Simulation summary

- orthorhombic Y$_4$Pt$_3$Si (space group Pmm2, #25): DFT-r2SCAN Y 4d PDOS at E$_F$ (states/eV/Y atom) 0.72, Pt 5d PDOS at E$_F$ (states/eV/Pt atom) 0.13, Si 3p PDOS at E$_F$ (states/eV/Si atom) 0.48